Computed values

We ran GGA-PBEsol on SrPtSn2Ge in I4mm (remark: without LO-TO splitting) and found that its highest Γ-point phonon frequency is 228 cm^-1.
When Na2Mn2GeS6 in C2/m, #12 is calculated with r2SCAN meta-GGA, the E_above_hull is 57 meV atom⁻¹, the cohesive energy is 3.65 eV per atom and the density ρ is 3.16 g/cm3.
When Sr3Te2O9 in P63/mmc, #194 is calculated with HSE06 hybrid DFT, the calculated smallest direct band-gap energy Eg,dir is 4.30 eV, the calculated band gap with SOC is 4.30 eV and the calculated min. direct gap (incl. SOC) is 4.30 eV.
When tetragonal LaOCl in P4/nmm (at 300 K) is calculated with r2SCAN meta-GGA, the phonon frequency below which 50% of the heat is carried is 79 cm^-1 and the phonon frequency below which 90% of the heat is carried is 341 cm^-1.
When barium dioxide in Immm, #71 is calculated with HSE06+BSE, the ground-state direct-exciton binding energy is 1.513 eV and the lowest optically allowed excitonic transition energy is 2.497 eV.
When CH3N3O2S in P-1 (+1% uniaxial strain along [001]) is calculated with HSE06+BSE, the ground-state direct-exciton binding energy is 3.978 eV and the lowest optically allowed excitonic transition energy is 4.331 eV.
We ran r2SCAN+rVV10 on Sr8As5Br in I-4, #82 and found that its E_above_hull is 0.0 meV atom⁻¹, its cohesive energy is 3.83 eV per atom and its density ρ is 4.55 g/cm3.
When electron transport in CuZnGaSe3 in Cm, #8 is calculated with r2SCAN + spin-orbit coupling (remark: The undoped crystal's own electrons and holes change the coefficient by 10 μV/K or more up to 10¹⁸ per cm³ at 600 K and up to 10¹⁸ at 900 K, and the second set's often at heavier doping and lower temperature too. Those values hang on the gap, and on giving electrons and holes the same relaxation time. r2SCAN usually makes a gap too narrow. HSE06 gives these bands a gap of 1.17 eV), the maximum S²σ/τ at 300 K is 1.3 ×10¹⁰ W/(m K² s), the maximum S²σ/τ at 600 K is 6.5 ×10¹⁰ W/(m K² s) and the maximum S²σ/τ at 900 K is 16 ×10¹⁰ W/(m K² s).
We ran GGA-PBEsol on ordered Ga0.75Al0.25Sb0.25As0.75 in Amm2, #38 and found that its lowest Γ-point phonon frequency excluding acoustic modes (imaginary reported as negative) is 45.98 cm^-1, its κl,avg (300 K) is 21.59 W/m·K and its average lattice thermal conductivity of the isotopically pure crystal at 300 K is 21.91 W/m·K.
When C10H14N3NaO5S in P-1, #2 is calculated with r2SCAN + spin-orbit coupling, the SOC-induced valence-band spin splitting is 0.00 meV, the α (VB spin splitting) is 0.00 eV Å, the conduction-band spin splitting Δc is 0.00 meV and the conduction band spin splitting parameter αc is 0.00 eV Å.
When Nb4InAlC2 in P-6m2 is calculated with PET-OMat-S (machine-learned potential), the E_form is -0.49 eV per atom.
When LiCuGa2Se4 in I-42m, #121 is calculated with GGA-PBEsol, the elastic stiffness coefficient c13 is 43.82 GPa, the elastic stiffness coefficient c33 is 76.26 GPa, the elastic stiffness coefficient c44 is 29.86 GPa, the Poisson's ratio from the Hill-averaged bulk and shear moduli is 0.312, the polycrystalline longitudinal elastic wave velocity vl is 4.171 km/s and the transverse wave speed cT in a polycrystalline solid is 2.179 km/s.